Calculated properties

Within r2SCAN+SOC, langasite-type BNGS is found to have a r2SCAN gap with the coupling of 4.09 eV.

Within r2SCAN+SOC, BaAg2S2 (I41/amd, #141) is found to have a r2SCAN gap with the coupling of 2.39 eV.

Within r2SCAN+SOC, Y2MgNiO6 (P21/c, #14) is found to have a r2SCAN gap with the coupling of 1.87 eV.

Within r2SCAN+SOC, Lu4Zr3O12 (P-1, #2) is found to have a r2SCAN gap with the coupling of 4.43 eV.

Within r2SCAN+SOC, NaAcP2S6 (P-1, #2) is found to have a r2SCAN gap with the coupling of 3.26 eV.

Within r2SCAN+SOC, Sr7Br2Cl12 (P-6, #174) is found to have a r2SCAN gap with the coupling of 5.38 eV.

Ca2HfO4 (Pbca) was studied in r2SCAN+SOC, where its r2SCAN gap with the coupling equals 4.93 eV.

Within r2SCAN+SOC, Na(H2SeO3)(HSeO3) (Pc) is found to have a r2SCAN gap with the coupling of 4.28 eV. As measured, Na(H2SeO3)(HSeO3) (α, P21/c) has an optical gap of 4.95 eV (single crystal, 293 K, optical absorption edge).